{"formula": "Cs2PdH2", "sg": "Pnnm", "xc": "r²SCAN+rVV10 shifted to the HSE06 gap", "calculated E_onset − Eg [eV]": 0.19, "threshold energy for direct absorption of 10 per micrometer [eV]": 2.70, "589 nm absorption coefficient due to k-conserving transitions [per μm]": 0.00, "theoretical maximum power conversion efficiency of a 0.5 μm thick solar cell from direct absorption [%]": 12.6}